Calculated properties

Ba₂Bi₃ [Immm] | DFT-PBE | total spin moment per formula unit 0.00 μB
PdAg2S [Cmcm] | DFT-r2SCAN | total spin moment per formula unit 0.00 μB
Ca₂MoCu [Pmma] | DFT-r2SCAN | total spin moment per formula unit 0.00 μB
Rb₂Sr₆Pd [P-3m1] | r2SCAN+rVV10 | total spin moment per formula unit 0.48 μB
LiPd [Cmcm] | DFT-r2SCAN | total spin moment per formula unit 0.00 μB
Fe₆AlSnC₂ [Fm-3m] | DFT-PBEsol (remark: another spin order may be lower) | total spin moment per formula unit 1.08 μB
fluorite-type lead dioxide | DFT-r2SCAN | total spin moment per formula unit 0.00 μB
ZrFe4Pd [F-43m] | PBEsol+SOC | total spin moment per formula unit 8.58 μB
CrMoN₂ [Pmn2₁] | DFT-r2SCAN | total spin moment per formula unit 0.00 μB
Zr₂Ti₂CrN₅ [I4/mmm] | DFT-HSE06 (remark: another spin order may be lower) | total spin moment per formula unit 2.89 μB
Pb₇GaTi₈O₂₄ [P4mm] | DFT-r2SCAN | total spin moment per formula unit 0.00 μB
TaO₂(OCN) [Pc] | rVV10 | total spin moment per formula unit 0.00 μB
CrI₂ (chromium(II) iodide) [I4₁/amd] | r2SCAN+rVV10 | total spin moment per formula unit 0.00 μB
ZrIBr [Pnma] | rev-vdW-DF2 | total spin moment per formula unit 0.00 μB
NaAg3O4 [P2/m] | DFT-r2SCAN | total spin moment per formula unit 0.00 μB
Cs₂Rb₂Mn₂O₅ [C2/c] | DFT-r2SCAN (remark: another spin order may be lower) | total spin moment per formula unit 8.00 μB
perovskite SrVO₃ | PW91 | total spin moment per formula unit 0.00 μB
Ti₄CoCu₃ [Pmm2] | DFT-r2SCAN (remark: another spin order may be lower) | total spin moment per formula unit 1.95 μB
CaLu2O4 [Pnma] | DFT-r2SCAN | total spin moment per formula unit 0.00 μB
SnNb2O6 [C2/c] | r2SCAN+rVV10 | total spin moment per formula unit 0.00 μB
Rb₄NaEr₂(SeO₃)F₉ [R3m] | r2SCAN+rVV10 (remark: 4f moments left out) | total spin moment per formula unit 0.00 μB
Sr₅Ge₃ [I4/mcm] | DFT-r2SCAN | total spin moment per formula unit 0.00 μB
Mn₂NiGaC [P4/mmm] | DFT-r2SCAN | total spin moment per formula unit 0.00 μB
CsKVS3 [C2/m] | r2SCAN+rVV10 | total spin moment per formula unit 0.00 μB